V2CrIr2CuGa2 (space group P-4m2) was studied in PBEsol+DMFT, where its electronic heat capacity coefficient γ equals 14.768 mJ/(mol K²).